non-crystalline Ni$_{57}$Zn$_{43}$ by r2SCAN (remark: a learned potential made the glass; some cells are partly ordered) => harmonic vibrational heat capacity per unit mass at 100 K 0.248 J/g·K, harmonic vibrational heat capacity per unit mass at 150 K 0.317 J/g·K, harmonic vibrational heat capacity per unit mass at 200 K 0.351 J/g·K, harmonic vibrational heat capacity per unit mass at 250 K 0.369 J/g·K, harmonic vibrational heat capacity per unit mass at room temperature 0.379 J/g·K, harmonic vibrational heat capacity per unit mass at 400 K 0.390 J/g·K
Hf$_2$SnSiO$_8$ in Immm by LDA => effective mass of electrons 0.41 m₀
AlZn$_{16}$Ca$_2$ in R3m by r2SCAN => plasma frequency ω$_p$ 4.30 eV, Fermi velocity v$_F$ (rms) 6.89 ×10⁵ m/s, bulk resistivity × electron mean free path 19.6 ×10⁻¹⁶ Ω m², lowest Drude plasma frequency 3.80 eV, largest principal value of ω$_p$ 4.53 eV, product of bulk resistivity and mean free path (ρ$_{0λ}$) along the optimal axis 18.2 ×10⁻¹⁶ Ω m²
Ba$_8$Sb$_5$I in I$\bar{4}$ by r2SCAN+rVV10 => 5p-projected electron count per Ba site in the occupied bands 6.0, mean energy of the filled barium 5p states measured from the valence band edge -13.51 eV, 5s-projected electron count per Sb site in the occupied bands 1.8, mean energy of the filled antimony 5s states measured from the valence band edge -7.70 eV, 5p-projected electron count per Sb site in the occupied bands 5.0, mean energy of the filled antimony 5p states measured from the valence band edge -0.90 eV
BaTeF6 in R-3, gap: G0W0 by the Bethe-Salpeter equation (on r2SCAN's bands) => Bethe-Salpeter binding energy E$_b$ of the first singlet exciton 1.413 eV, energy separation from S$_1$ to the first bright excitonic state 0.000 meV, energy spacing from the lowest singlet exciton (S$_1$) to the first nondark one 0.000 meV, total oscillator strength of the first bright excitonic transition 3.62 per nm³, first bright exciton's oscillator strength in its most strongly absorbed polarisation 5.4 per nm³, exciton singlet–triplet splitting 1612.8 meV
4H-SiC, pair made of C-site O and C-site O by r2SCAN (remark: O_C–O_C(+4) may not be converged) => complex binding energy ($\mathrm{O_{C}}^{+2}$ + $\mathrm{O_{C}}^{+2}$ -> ($\mathrm{O_{C}}$–$\mathrm{O_{C}}$)$^{+4}$, positive if bound) -1.59 eV
Sn$_3$InIr in Pmma by r2SCAN => mean Bader atomic volume of iridium 23.7 Å3, mean Bader atomic volume of indium 22.7 Å3, mean Bader atomic volume of tin 25.3 Å3
V$_2$Sr$_2$O$_7$ in P$\bar{1}$ by r2SCAN => vib. free energy (50 K) 68 meV per atom, vib. free energy (100 K) 66 meV per atom, vib. free energy (200 K) 55 meV per atom, vib. free energy (298 K) 36 meV per atom, vib. free energy (600 K) -56 meV per atom, vib. free energy (1000 K) -234 meV per atom
MnCs$_4$As$_2$S$_8$ in P$\bar{1}$ by r2SCAN+rVV10 => 4p-projected electron count per As site in the occupied bands 2.8, 3p-projected electron count per S site in the occupied bands 4.8, mean energy of the filled sulfur 3p states measured from the valence band edge -2.29 eV
Fe2Co2Al in I4/mmm, (110) surface by r2SCAN (remark: on (110), O next to Fe, H to Co) => r2SCAN H$_2$O(g) dissociative chemisorption barrier 0.18 eV, r2SCAN activation energy for dissociation of adsorbed H$_2$O 0.64 eV, r2SCAN TS energy for H$_2$O dissociation relative to the gas-phase molecule and clean surface 0.184 eV
Mg$_{16}$Sr$_3$ in P6$_3$/mmc, (10$\bar{1}$0) surface by r2SCAN => surface energy σ 0.77 J/m^2
AlNi$_4$As$_3$ in P$\bar{6}$m2 by r2SCAN => bandwidth of hyperbolic dispersion 0.00 eV, mean interband ε″ (800–2500 nm) 35